First-principles data

- Pb6STe5 (P-3m1): PET-OMat-S (machine-learned potential) unit cell volume (Z = 1) 407.1 Å³
- CaLa2ZrSe6 (Pnnm): DFT (r2SCAN) volume of the unit cell (Z = 4) 1054 Å³, volume per atom 26.34 Å³
- TiMoRuCo (Pmmm): DFT (PBEsol) unit cell volume 53.93 Å³, number of atoms in the cell 4
- Li2AgSn (F-43m): optB88-vdW unit cell volume 289.5 Å³, number of atoms in the cell 16
- Mg3Cd5Te8 (Pm): DFT-LDA conventional cell volume (16 atoms) 532.6 Å³, volume per atom 33.29 Å³
- CsAg3Ta12O32 (P222): hybrid DFT (HSE06) cell volume 536.6 Å³, number of formula units Z 1
- CsNa2VO4 (I-42m): DFT (r2SCAN) unit cell volume 267.2 Å³, number of formula units Z 2
- CaFeO2 (C2/m): r2SCAN+rVV10 volume of the conventional unit cell (8 atoms) 93.72 Å³
- HfTaNb2C4 (R3m): DFT (PBEsol) unit cell volume (hexagonal axes, Z = 3) 270.4 Å³
- CsNaBi2Ti4O12 (Amm2): MACE-MPA-0 (machine-learned potential) cell volume V 589.9 Å³, number of formula units Z 2
- Ir2FeNi (I-4m2): DFT (r2SCAN) unit-cell volume 103.1 Å³, number of formula units Z 2, volume per atom 12.88 Å³
- Sn2GeSi (P21/m): MACE-MPA-0 (machine-learned potential) unit cell volume 224.6 Å³, number of formula units Z 2
- Na3Bi (trisodium bismuthide) (P-3c1): DFT (PBEsol) volume of the unit cell (Z = 6) 732.6 Å³
- NiMo7 (P4/mmm): DFT (PBEsol) cell volume 118.4 Å³, number of formula units Z 1, volume per atom 14.79 Å³
- Ba2BiAlTe3Se2 (P2_1/c): DFT (r2SCAN) conventional cell volume 1259 Å³, number of formula units Z 4, volume per atom 34.98 Å³
- YPaPt4 (P4/mmm): DFT (r2SCAN) cell volume 233.8 Å³, number of atoms in the cell 12, volume per atom 19.48 Å³
- Pd3Te2 (Cmcm): DFT (r2SCAN) volume of the conventional unit cell (20 atoms) 396.8 Å³, volume per atom 19.84 Å³
- Sr2PbO4 (strontium orthoplumbate) (Pbam): DFT (r2SCAN) cell volume V (Z = 2) 219.5 Å³
- Cd4SeS3 (Amm2): DFT (r2SCAN) unit cell volume (16 atoms) 440.5 Å³
- Zr4C2O (C2/m): SevenNet-l3i5 (machine-learned potential) unit cell volume 202.9 Å³, number of formula units Z 2
- Co4RuNi (P-6m2): DFT (r2SCAN) cell volume V (Z = 1) 67.84 Å³
- C14H10FNO2 (P-1): r2SCAN+rVV10 unit cell volume (Z = 2) 512.4 Å³, volume per atom 9.150 Å³
- Na2EuIO6 (P2_1/c): DFT (r2SCAN) unit-cell volume 259.0 Å³, number of formula units Z 2
- Ba2HfGeO6 (P4/mmm): DFT-LDA unit cell volume 129.2 Å³, number of atoms in the cell 10